Calculated properties

[r²SCAN+rVV10] fluorosulfuryl azide (N3SO2F) in No. 9, (1 1 -1) surface plane (remark: may be polar): surface energy = 0.25 J/m2
[HSE06] V2W5 intermetallic in No. 12, (0 0 1) surface plane, 13.7 Å thick layer (remark: doubtful: it includes the strain energy of another functional's geometry): surface energy = 4.13 J/m2
[HSE12s] IrRh2Co4 intermetallic in No. 12, (1 0 0) surface plane, 8.5 Å thick layer (remark: doubtful: it includes the strain energy of another functional's geometry): surface energy = 1.82 J/m2
[r2SCAN] ZrBeSi in P63/mmc, (20-23) surface: surface energy = 2.22 J/m2
[r2SCAN] (0 0 1)-oriented LaRuBN surface in No. 129, terminated by N over La: surface energy = 0.88 J/m2
[r2SCAN] calcium molybdenum sulfide (CaMo6S8) in No. 148, (10-11) surface plane, terminated by a half layer of Ca over S: surface energy = 0.54 J/m2
[r²SCAN+rVV10] barium palladium antimonide (BaPd2Sb2) in No. 139, (0 0 1) surface plane, terminated by a half layer of Ba over Sb: surface energy = 0.89 J/m2
[r²SCAN+rVV10] SbSe2 in C2/m, (11-5) surface: surface energy = 0.36 J/m2
[LDA] potassium sodium niobium selenide (K2NaNbSe4) in No. 121, (1 0 0) surface plane, 12.0 Å thick layer (remark: doubtful: it includes the strain energy of another functional's geometry): surface energy = 0.26 J/m2
[HSE03+SOC] MgLaAgIn intermetallic in No. 216, (1 1 0) surface plane, 7.7 Å thick layer (remark: doubtful: it includes the strain energy of another functional's geometry): surface energy = 0.81 J/m2
[r2SCAN] (2 1 0)-oriented C15 ThRu2 surface (remark: perhaps lowered by a distortion): surface energy = 1.79 J/m2
[r2SCAN] Ba2HfTiO6 in Fm-3m, (210) surface: surface energy = 1.29 J/m2
[r2SCAN] K3Nd(PO4)2 in P21/m, (10-1) surface: surface energy = 0.44 J/m2
[r2SCAN] CsKAs in R-3m, (0001) surface: surface energy = 0.11 J/m2
[r2SCAN] MoZnAl2 in I-4m2, (001) surface: surface energy = 2.12 J/m2
[r2SCAN] (1 1 1)-oriented ε-iron monosilicide surface in No. 198: surface energy = 2.20 J/m2
[r2SCAN] Mn5Co intermetallic in No. 65, (1 1 0) surface plane, terminated by a half layer of Mn over Mn, Mn and Co: surface energy = 1.87 J/m2
[r2SCAN] zircon-type yttrium chromate(V), (1 0 0) surface plane: surface energy = 0.59 J/m2
[r2SCAN] titanium niobium carbide (TiNb2C3) in No. 12, (0 1 0) surface plane, terminated by TiNbC2 over Nb2C2: surface energy = 3.42 J/m2
[r2SCAN] copper indium gallium selenide (Cu2InGaSe4) in No. 82, (1 1 0) surface plane: surface energy = 0.42 J/m2
[r2SCAN] (0 1 1)-oriented Y2Si4CN6 surface in No. 14, terminated by Y (out of YN) over N (out of YN) and SiC: surface energy = 2.30 J/m2
[r2SCAN] bismuth palladium scandium sulfide (Bi15PdSc16S48) in No. 1, (0 0 1) surface plane: surface energy = 0.49 J/m2
[r2SCAN] LuBiO4 in P21/c, (001) surface, 7.6 Å film: surface energy = 1.26 J/m2
[PBEsol] (1 0 0)-oriented In2Al3P2As3 surface in No. 44, 6.1 Å thick layer: surface energy = 0.79 J/m2